Simulation summary

tetragonal BaLaMn2O6 (space group P4/mmm) by r2SCAN+U -> per-atom electron population of the occupied Mn(3d) states 4.9, centroid of the occupied Mn 3d PDOS (E_F = 0) -4.30 eV, per-atom electron population of the occupied O(2p) states 5.0, centroid of the occupied O 2p PDOS (E_F = 0) -3.20 eV
ScMgRuCu (space group F-43m) by DFT-r2SCAN -> Bader partial charge averaged over Sc sites 1.49 e, Bader partial charge averaged over Mg sites 1.56 e, Bader partial charge averaged over Ru sites -1.99 e, Bader partial charge averaged over Cu sites -1.06 e
zincblende zinc monosulfide (space group F-43m), V_S–V_S by DFT-r2SCAN -> (4+/2+) charge transition level above the VBM 0.16 eV, (2+/0) charge transition level above the VBM 1.18 eV, (0/2-) charge transition level above the VBM 2.32 eV
orthorhombic Mg6PdAu5 (space group Immm) by DFT-r2SCAN -> computed E_g 0.00 eV
Ba2OTe (space group Cmcm), at 300 K by r2SCAN+rVV10 -> median mean free path of heat-carrying phonons 8.6 nm, median group velocity of heat-carrying phonons 1.7 km s⁻¹, median relaxation time τ of the heat carriers 5.8 ps
triclinic C18H11IN2O (space group P-1) by r2SCAN+rVV10 -> oxygen electric field gradient (V_zz) -17.0 ×10²¹ V/m², electric field gradient asymmetry η at the oxygen nucleus 0.02, magnitude of the O quadrupole coupling constant 10.5 MHz, highest-frequency O NQR line 3.16 MHz, iodine electric field gradient (V_zz) 109 ×10²¹ V/m², electric field gradient asymmetry η at the iodine nucleus 0.07
MgGe(PO4)2 (space group C2/m) by DFT-r2SCAN -> u_rms(P) along a at 298 K 0.057 Å, root-mean-square displacement of phosphorus atoms along b at 298 K 0.054 Å, root-mean-square displacement of phosphorus along the c axis at 298 K 0.062 Å, u_rms(O) along a at 298 K 0.075 Å, root-mean-square displacement of oxygen atoms along b at 298 K 0.074 Å, root-mean-square displacement of oxygen along the c axis at 298 K 0.075 Å
ThRh3(110)/TiNiSn(110) junction by r2SCAN+rVV10 -> minimum interfacial distance 2.34 Å, dipole-induced potential shift at the interface -0.24 eV
hexagonal Hf6CrAl2 (space group P-62m) by DFT-r2SCAN -> N(E_F) 0.75 per eV per atom
monoclinic CaHfSiO5 (space group C2/c) by DFT-r2SCAN -> minimum silicon–oxygen bond distance d_min 1.64 Å, minimum hafnium–oxygen bond distance d_min 2.00 Å, minimum calcium–oxygen bond distance d_min 2.20 Å
hexagonal SrMgGa4 (space group P6/mmm) by PET-OMAD-S (machine-learned potential) (remark: without LO-TO splitting) -> highest-frequency Γ mode without LO–TO splitting 203 cm⁻¹
tetragonal Ni2Zr3B2N3 (space group I4/mmm) by DFT-r2SCAN -> E_form -1.28 eV/atom